{"formula": "Rb", "sg": "Fm-3m", "xc": "DFT (PBEsol)", "unit cell volume [Å³]": 346.6, "number of atoms in the cell": 4}
{"formula": "LiCdInS3", "sg": "C2/m", "xc": "HSE06+D3", "volume of the conventional unit cell (Z = 8) [Å³]": 1066}
{"formula": "lutetium fluoride", "sg": "P6₃/m, #176", "xc": "r2SCAN meta-GGA", "conventional cell volume (8 atoms) [Å³]": 100.8, "volume per atom [Å³]": 12.60}
{"formula": "monoclinic zirconia", "xc": "vdW-DF2", "cell volume [Å³]": 151.2, "number of atoms in the cell": 12, "volume per atom [Å³]": 12.60}
{"formula": "fcc copper", "xc": "DFT (PBE)", "volume of the conventional unit cell (4 atoms) [Å³]": 47.59}
{"formula": "CuAu-ordered GaAlN2", "sg": "P-4m2", "xc": "r2SCAN meta-GGA", "cell volume [Å³]": 43.60, "number of formula units Z": 1}
{"formula": "zirconium titanium selenide ZrTiSe₄", "sg": "P2/m, #10", "xc": "r2SCAN+rVV10", "unit-cell volume (6 atoms) [Å³]": 143.1}
{"formula": "Pt₈Ba₄As₃P", "sg": "C222, #21", "xc": "r2SCAN+D3(BJ)", "volume of the unit cell (32 atoms) [Å³]": 862.5, "volume per atom [Å³]": 26.95}
{"formula": "Mo2CoB2", "sg": "Immm", "xc": "r2SCAN meta-GGA", "unit cell volume [Å³]": 101.4, "number of atoms in the cell": 10}
{"formula": "BaSrSnS4", "sg": "I4mm", "xc": "r2SCAN meta-GGA", "volume of the conventional unit cell (Z = 2) [Å³]": 378.8}
{"formula": "titanium digermanide", "sg": "Immm, #71", "xc": "DFT-LDA", "volume of the conventional unit cell (6 atoms) [Å³]": 92.02, "volume per atom [Å³]": 15.34}
{"formula": "intermetallic Ta₄Mn", "sg": "I4/m, #87", "xc": "DFT (PBEsol)", "unit cell volume [Å³]": 162.1, "number of formula units Z": 2}